First-principles data

FeTi6SbO16 (C2/m) by r²SCAN+U, with PBEsol+U's ε∞ -> maximum zone-center phonon frequency with LO-TO splitting 805 cm^-1, static birefringence 7.07
TaCu2 (Immm) by PET-OMat-S (machine-learned potential) (remark: doubtful: it relaxed to a cell whose proportions differ from the given one's by over 8%) -> E_f 0.13 eV atom⁻¹
ordered Mg0.75Hg0.25Te (P-43m, #215), interstitial Mg, Δμ at the growth limit of lowest defect ΔHf by r²SCAN+rVV10 with HSE06 band edges (remark: further charges may be stable) -> charge-state +2 formation energy (EF at the VB maximum) -0.94 eV, charge-state +1 formation energy (EF at the VB maximum) 0.95 eV, charge-state 0 formation energy (EF at the VB maximum) 2.91 eV
CaSc5S6 (C2/m) by DFT (r2SCAN) -> ε2 at 3 eV excluding the intraband (Drude) term 0.54, ε2 at 5 eV excluding the intraband (Drude) term 5.6